Calculations on tetragonal Sr₄Pd₆Zn₂Al₇Ga (I4̄2m) with PET-OMat-S (machine-learned potential) yield a volume of the conventional unit cell of 826.9 Å³ and a number of formula units Z of 2. With r2SCAN+rVV10, we obtain for cubic ScNi₄Sb (F4̄3m) a volume of the conventional unit cell of 317.2 Å³ and a number of atoms in the cell of 24.